Computed values

At the DFT (PBEsol) level, CrVHfN3 (space group P3m1, No. 156) shows a cell volume of 56.79 Å³, a number of atoms in the cell of 6 and a volume per atom of 9.464 Å³.
At the r²SCAN+U level, NiMnF4 (space group P2, No. 3) shows a volume of the conventional unit cell (12 atoms) of 143.8 Å³.
According to SevenNet-l3i5 (machine-learned potential), CsGaF4 (space group I-4m2) has a unit-cell volume (12 atoms) of 260.2 Å³.
According to DFT-LDA, LuCoTeSe (space group P3m1, No. 156) has a unit cell volume of 75.80 Å³, a number of formula units Z of 1 and a volume per atom of 18.95 Å³.
According to SCAN+rVV10, CdAlCl4 (space group P-1) has a volume of the conventional unit cell of 316.4 Å³ and a number of atoms in the cell of 12.
According to r²SCAN+rVV10, ZrMoSe4 (space group P-6m2, No. 187) has a unit cell volume (6 atoms) of 137.9 Å³.
According to DFT-LDA, In2BiSe (space group R-3m, No. 166) has a volume of the unit cell (hexagonal axes) of 313.0 Å³, a number of formula units Z of 3 and a volume per atom of 26.08 Å³.
At the GFN1-xTB (tight binding) level, InGa2BAs4 (space group R3m, No. 160) shows a conventional cell volume (hexagonal axes, 24 atoms) of 519.1 Å³ and a volume per atom of 21.63 Å³.
According to r2SCAN meta-GGA, MoCr5 (space group Cmmm, No. 65) has a volume of the unit cell (Z = 2) of 160.2 Å³.
At the PET-OMAD-S (machine-learned potential) level, Bi2VSbO8 (space group I-4) shows a unit cell volume of 314.5 Å³, a number of formula units Z of 2 and a volume per atom of 13.10 Å³.
At the DFT-LDA level, PbHfO3 (space group R3m) shows a cell volume (hexagonal axes) of 205.8 Å³, a number of formula units Z of 3 and a volume per atom of 13.72 Å³.
According to PET-OMat-S (machine-learned potential), pyrite-type zinc diselenide has a cell volume of 259.6 Å³, a number of formula units Z of 4 and a volume per atom of 21.64 Å³.
According to SevenNet-0 (machine-learned potential), MgZrRuRh (space group F-43m) has a unit-cell volume of 263.3 Å³ and a number of atoms in the cell of 16.
According to r2SCAN meta-GGA, Mg3Rh8B6 (space group Fmmm, No. 69) has a cell volume V (Z = 4) of 856.8 Å³ and a volume per atom of 12.60 Å³.
According to r2SCAN meta-GGA, minium (lead(II,IV) oxide) has a unit cell volume of 525.6 Å³, a number of atoms in the cell of 28 and a volume per atom of 18.77 Å³.
According to rigid-ion Morse (force field), Ruddlesden-Popper Sr2TiO4 (space group I4/mmm) has a unit-cell volume (14 atoms) of 193.8 Å³.
According to r2SCAN meta-GGA, D022 niobium trialuminide (space group I4/mmm, No. 139) has a conventional cell volume (Z = 2) of 126.1 Å³ and a volume per atom of 15.76 Å³.
At the r2SCAN meta-GGA level, Cs4SeS3 (space group Pmm2, No. 25) shows a volume of the conventional unit cell of 356.2 Å³ and a number of atoms in the cell of 8.
At the MACE-MPA-0+D3(BJ) (machine-learned potential) level, YIn4N5 (space group Immm, No. 71) shows a cell volume V (Z = 2) of 262.3 Å³.
According to HSE06 hybrid DFT, Rh8CuAu (space group P4/m, No. 83) has a unit-cell volume of 137.5 Å³ and a number of formula units Z of 1.
At the DFT (PBE) level, silicon shows a conventional cell volume (8 atoms) of 163.6 Å³.
According to DFT (PBEsol), CaMgTi4O10 (space group Amm2, No. 38) has a unit-cell volume of 441.9 Å³ and a number of atoms in the cell of 32.
According to r2SCAN meta-GGA, NiHfS2 (space group P2_1/m, No. 11) has a unit-cell volume of 135.1 Å³ and a number of atoms in the cell of 8.
At the r2SCAN meta-GGA level, Zr2GaC MAX phase shows a unit cell volume (Z = 2) of 136.2 Å³.
According to rVV10, Ge2S2SeTe (space group P3m1, No. 156) has a volume of the unit cell of 140.8 Å³ and a number of formula units Z of 1.
According to PET-OMat-S (machine-learned potential), CeGa2 (space group P6/mmm) has a volume of the unit cell (Z = 1) of 67.00 Å³.
At the PET-OMat-S (machine-learned potential) level, Ag2CdGeS4 (space group I-4, No. 82) shows a conventional cell volume (Z = 2) of 378.6 Å³ and a volume per atom of 23.66 Å³.
According to DFT (PBEsol), L10 iron palladium has a cell volume V of 26.47 Å³ and a number of formula units Z of 1.
At the r2SCAN meta-GGA level, Hf2TiN4 (space group C2/m, No. 12) shows a unit cell volume of 729.7 Å³ and a number of atoms in the cell of 56.
According to r2SCAN meta-GGA, Sc3ZrC2 (space group R-3m, No. 166) has a unit cell volume (hexagonal axes) of 630.0 Å³ and a number of formula units Z of 6.
According to r2SCAN meta-GGA, MgBe3Ge4S8Cl8 (space group Cc, No. 9) has a unit-cell volume of 2389 Å³ and a number of formula units Z of 4.
According to r2SCAN meta-GGA, YScPd2 (space group P4/mmm) has a cell volume V of 78.56 Å³ and a number of atoms in the cell of 4.